Computed values

HSE06 hybrid DFT predicts that the (001) surface of SrIrO4 [C2/c] (ending in O over O and SrIr, from the bulk band edges) has a surface electron affinity χ of 5.44 eV.

r2SCAN+U predicts that In₂MnGeO₆ [No. 146] has a Ge quadrupolar coupling constant CQ (absolute value) of 4.02 MHz and a maximum germanium nuclear quadrupole resonance (NQR) frequency of 0.669 MHz.

HSE06 hybrid DFT gives Pm₁₅AsSe₈O₄₈ [No. 1] (remark: 4f levels left out) a calculated bandgap energy of 4.37 eV.

r2SCAN+D3(BJ)-ATM predicts that ordered Ga₀.₁₂₅Al₀.₈₇₅P₀.₈₇₅As₀.₁₂₅ [No. 8] has a calculated maximum gap around the Fermi energy of 1.802 eV and a calculated E_gap (HOMO-LUMO) of 1.802 eV.

HSE06 hybrid DFT gives a defect pair of a barium atom occupying a hafnium lattice site and an aluminum atom occupying a hafnium lattice site in monoclinic HfO₂ (remark: the host may rearrange around Al_Hf–Ba_Hf(0); shallow levels aren't counted) a highest charge state in which the defect is stable of 0 e.

HSE06 hybrid DFT gives NiBa₃C₄ [No. 12] a calculated bandgap energy of 0.00 eV.

vdW-DF-C09 gives Au₂KP [No. 122] (biaxial ε∥ = +1.5%, (001) plane) a directionally averaged hole effective mass (harmonic mean) of 0.362 m_0.

r2SCAN meta-GGA predicts that a defect pair of an interstitial oxygen atom and a carbon-on-silicon antisite defect in 4H-SiC [No. 186] (remark: C_Si–O_i(+1) can rearrange into a lower defect; C_Si–O_i can rearrange into a lower defect) has an E(1+/0) - E_VBM of 0.70 eV.